Calculated properties

Crystal; Symmetry; Theory; Remark; Total magnetic moment per formula unit [μB]
Mn3FeAl4; P4/mmm, No. 123; v2-sregTM; -; 6.18
Rb3GdBr6; C2, No. 5; r²SCAN+rVV10; the magnetic order is undecided; 7.0
Ni27AlSi26; Pm-3m, No. 221; DFT (r2SCAN); -; 0.00
BaMn2AsP; I4mm, No. 107; DFT (r2SCAN); -; 0.00
Zr2FeNi9; P4/mmm, No. 123; DFT (r2SCAN); another spin order may be lower; 5.30
CdInBr3; Pnma; r²SCAN+rVV10; -; 0.00
CuAsTeSe; Pnma, No. 62; HSEsol; -; 0.00
MnSc3N4; Cmmm, No. 65; DFT (r2SCAN); -; 0.00
CsCuPd3Se4; P3m1, No. 156; r²SCAN+rVV10; -; 0.00
NbMnRuIr; F-43m, No. 216; OFR2; -; 4.82
Sr2RuSnO6; C2/m; revPBE; another spin order may be lower; 2.0
LiNi5Sn3; P3m1, No. 156; DFT (r2SCAN); -; 0.00